Compound & Space group & Case & Functional & Remark & Result \\
\hline
NiRhTaZn & F-43m, no. 216 & - & r2SCAN & - & net magnetization 0.00 μB/atom \\
Se6TeZn7 & R3m, no. 160 & - & MS2 & - & calculated lowest direct bandgap 0.721 eV \\
B4Ir4Sr & P42/n, no. 86 & - & r2SCAN & - & elastic stiffness C11 310 GPa; elastic stiffness C12 149 GPa; elastic stiffness C13 200 GPa; elastic stiffness C33 381 GPa; elastic stiffness C44 93.4 GPa; elastic stiffness C66 106 GPa \\
MnPt5Si & P4/mmm, no. 123 & - & r2SCAN & - & ΔEf -0.63 eV/atom \\
hexagonal InO3Y & P63cm, no. 185 & - & r2SCAN & - & average sound velocity vm 3.67 km/s; max. P-wave velocity VP over all directions 6.73 km/s; lowest elastic wave velocity along any direction 3.03 km/s; longitudinal acoustic impedance of the polycrystalline aggregate 38.2 MRayl; κ_min (Cahill, 300 K) 1.05 W/mK \\
As4CdIn4Se & R3m, no. 160 & Sn substitutional on In (Sn_In), site 3a at 0 0 0.4 & HSE06 & - & (1+/0) level relative to the valence band maximum 0.43 eV; (1+/0) level's depth below the conduction band minimum 0.00 eV \\
Fe6InSi & P4/mmm, no. 123 & - & PET-OMat-S (machine-learned potential) & - & cell volume per atom 12.3 Å³/atom \\
Sr2Ir2O7 & Imma & - & r2SCAN & - & strontium 4d density of states at the Fermi energy per eV per strontium atom 0.034; iridium 5d density of states at the Fermi energy per eV per iridium atom 1.14; oxygen 2p density of states at the Fermi energy per eV per oxygen atom 0.27 \\
AlNaPrZn7 & Pmm2, no. 25 & - & r2SCAN & 4f moments left out & net magnetization 0.00 μB/atom \\
AlBO4Zn & I-4, no. 82 & +0.8% biaxial strain in the (001) plane & DD-r2SCANH & - & calculated lowest direct bandgap 8.231 eV \\
Cu2GaPd4 & P1, no. 1 & - & r2SCAN & - & occupation n_4p per Ga atom 2.1; occupied Ga 4p band centre relative to EF -4.01 eV \\
EuPS3 & P21/c, no. 14 & at 300 K & r2SCAN & - & phonon thermal conductivity 1.6 W/mK; monoisotopic lattice thermal conductivity 1.6 W/mK; phonon thermal conductivity κph in grains of size 100 nm 1.0 W/mK; phonon thermal diffusivity 1.1 mm²/s; volumetric heat capacity at constant volume 1.54 MJ/(m³ K); heat-capacity-weighted mean anharmonic linewidth relative to frequency (%) 2.5 \\
chalcopyrite AgGaSe2 & - & Co substitutional on Ga (Co_Ga), in the growth that favours it most & r2SCAN+rVV10 with HSE06 band edges & - & defect formation energy at mid-gap 0.41 eV \\
O4TaY & Cmc21, no. 36 & +1.5% uniaxial strain along [001] & PBEsol & doubtful & harmonic average of the effective mass of holes over crystal directions 2.206 m_e \\
ordered Ba0.5Ca0.5ZnGa & P-3m1, no. 164 & - & r2SCAN & - & main component Vzz of the EFG tensor at Ga 8.06 ×10²¹ V/m²; electric field gradient asymmetry η at the gallium nucleus 0.00; abs(CQ) for Ga 33.3 MHz; highest nuclear quadrupole resonance frequency of gallium 16.7 MHz \\
NaNiPS4 & I4/mcm, no. 140 & - & r2SCAN & - & m* of holes parallel to the (001) plane 3.5 m_e; hole eff. mass (c direction) 1.8 m_e \\
BaSe2Te & P2/m, no. 10 & - & r2SCAN+rVV10 shifted to the HSE06 gap & - & refractive index at 589 nm nearly normal to the bc plane 2.50; refractive index at 9° from [001] at a wavelength of 589 nm 4.44; nb(589 nm) 4.99 \\
Au3Pt9Sb16Y3Zr9 & R3, no. 146 & - & a learned potential, harmonic, on a structure that the potential relaxed and DFT didn't & - & wavenumber of the lowest-lying q = 0 optical phonon computed with an ML potential (negative for an unstable mode) 60 cm^-1; highest zone-centre mode wavenumber from an ML force field neglecting LO/TO splitting 219 cm^-1; MLIP-predicted frequency of the softest cell-doubling mode (negative for an unstable mode) 37 cm^-1; wavenumber of the largest imaginary mode from a machine-learned force field (written as negative, 0 if absent) 0 cm^-1; phonon ω_max (MLIP) 220 cm^-1; average vibrational frequency calculated with a machine-learned force field 134 cm^-1 \\
AlB4Fe3 & Pmmm, no. 47 & - & LDA & - & net magnetization 0.37 μB/atom \\
AlCrSe3 & Cmc21, no. 36 & - & r2SCAN+rVV10 & - & ratio of bulk modulus to shear modulus 1.87; compressional wave velocity 3.84 km/s; shear wave velocity 2.14 km/s; mean acoustic wave velocity 2.39 km/s; Debye characteristic temperature 252 K; κph,min 0.57 W/mK \\
MgNiSn2 & Cmcm, no. 63 & - & r2SCAN & - & main component Vzz of the EFG tensor at Mg -1.38 ×10²¹ V/m²; electric field gradient asymmetry η at the magnesium nucleus 0.85; abs(CQ) for Mg 6.65 MHz; highest nuclear quadrupole resonance frequency of magnesium 1.80 MHz; main component Vzz of the EFG tensor at Ni -0.66 ×10²¹ V/m²; electric field gradient asymmetry η at the nickel nucleus 0.15 \\
BaSrB12 & Fm-3m & - & r2SCAN & - & average net Bader charge per Ba atom 1.43 e; average net Bader charge per Sr atom 1.55 e; average net Bader charge per B atom -0.25 e \\
As3Ba2BiCa2Zn2 & Cm, no. 8 & - & MACE-MPA-0+D3(BJ) (machine-learned potential) & - & ΔEf -0.90 eV/atom \\
Cu2CdSi0.25Ge0.75S4 & Pmn21, no. 31 & randomly substituted solid solution & r2SCAN & - & ΔEf -0.55 eV/atom \\
Ba17Ca12 & I-43m, no. 217 & - & r2SCAN & - & cell volume per atom 58.0 Å³/atom \\
LuNbO4 & P2/c, no. 13 & antisite Nb on the Lu sublattice (Nb_Lu) & DD-RSH-CAM & - & (2+/1+) level relative to the valence band maximum 3.32 eV; (2+/1+) level's depth below the conduction band minimum 2.70 eV; (1+/0) level relative to the valence band maximum 4.78 eV; (1+/0) level's depth below the conduction band minimum 1.23 eV \\
B2H11LiN2 & P21/c, no. 14 & - & r2SCAN + spin-orbit coupling & - & r2SCAN Eg w/ SOC 5.40 eV \\
Br5CdIn2Li & Cmc21, no. 36 & - & r2SCAN+rVV10 & - & occupation n_4d per Cd atom 10; DOS-weighted average of E − E_VBM over occupied Cd 4d states -8.74 eV; occupation n_5s per In atom 1.9; DOS-weighted average of E − E_VBM over occupied In 5s states -2.75 eV; occupation n_5p per In atom 0.9; occupation n_4p per Br atom 5.5 \\
AsBSi2 & I-42d, no. 122 & Mg interstitial defect (Mg_i) & the study of a defect (r2SCAN, against HSE06's band edges) & - & formation energy of the defect with the Fermi level at mid-gap, under growth conditions that favour it 3.42 eV; formation energy of the interstitial with the Fermi level at midgap, referenced to the pure element 2.23 eV \\
MgRu6Ta5 & Immm, no. 71 & - & r2SCAN & - & net spin magnetic moment including spin–orbit interaction 0.51 μB per formula unit \\
BaBiLiS3 & Pnma, no. 62 & - & r2SCAN shifted to the HSE06 gap & - & refractive index extrapolated to infinite wavelength 2.73; optical permittivity ε_opt 7.46; 589 nm refractive index 3.09; Δn(λ → ∞) 0.207; birefringence (λ = 589 nm) 0.508; photon energy hν at the 1 per micron onset of direct absorption 2.35 eV \\
Yb4Mg3H14 & P-62m & electrons & r2SCAN + spin-orbit coupling & The undoped crystal's own electrons and holes change the coefficient by 10 μV/K or more up to 10¹⁸ per cm³ at 300 K, up to 10²⁰ at 600 K and up to 10²⁰ at 900 K, and the second set's often at heavier doping and lower temperature too. Those values hang on the gap, and on giving electrons and holes the same relaxation time. r2SCAN usually makes a gap too narrow. HSE06 gives these bands a gap of 1.83 eV & Seebeck coefficient α for a doping density of 1e+18/cm³ at 300 K -605 uV/K; Seebeck coefficient α for a doping density of 1e+19/cm³ at 300 K -428 uV/K; Seebeck coefficient α for a doping density of 1e+20/cm³ at 300 K -233 uV/K; Seebeck coefficient α for a doping density of 1e+21/cm³ at 300 K -71 uV/K \\